Calculated properties

| compound | symmetry | system | method | remark | result |
|---|---|---|---|---|---|
| tetragonal intermetallic ZrTiZnIn | P4mm, no. 99 | - | TPSS | - | E_form -0.2 eV per atom |
| tetragonal barium strontium iron oxide Ba2SrFe2O6 | I4/mmm, no. 139 | - | r²SCAN | - | Néel temperature 385 K; mean-field transition temperature TMF 746 K; Weiss temperature -716 K; magnon bandwidth W 83 meV; largest spin-wave velocity 35 km/s |
| cubic intermetallic ZrPtAuZn | F-43m, no. 216 | - | r²SCAN | - | 11 component of the elastic stiffness tensor in Voigt notation 177 GPa; 12 component of the elastic stiffness tensor in Voigt notation 155 GPa; 44 component of the elastic stiffness tensor in Voigt notation -0.9 GPa |
| rhombohedral AuOF | R-3, no. 148 | Cl_O, in equilibrium with the phases into which the crystal would decompose | r²SCAN with HSE06 band edges | further charges may be stable | formation energy with the Fermi level at midgap 1.87 eV |
| CeNdN2 | R-3m | - | r²SCAN | - | imaginary part of the interband dielectric function at 0.5 eV 43; imaginary part of the interband dielectric function at 0.75 eV 10; imaginary part of the interband dielectric function at 1 eV 4.7; imaginary part of the interband dielectric function at 1.25 eV 4.7; imaginary part of the interband dielectric function at 1.5 eV 4.8; imaginary part of the interband dielectric function at 2 eV 8.5 |
| orthorhombic Tl3Se2S | Immm, no. 71 | - | r²SCAN+rVV10 | - | computed bandgap 0.0 eV |
| P42/mnm FeF2(101) on P42/mnm NiF2(101) | - | - | r²SCAN+rVV10 | - | interface separation energy 1.75 J m-2; minimum atom–atom distance between film and substrate 2.01 Å; interface dipole potential step ΔV -0.332 eV |
| cubic intermetallic CrRh3 | Pm-3m, no. 221 | at 300 K | r²SCAN | - | 3rd-order/2nd-order force ratio in percent for thermal displacements with classical statistics 14; four-phonon percentage of the total scattering rate of heat-carrying phonons 18; percentage contribution of tunneling to thermal conductivity 1 |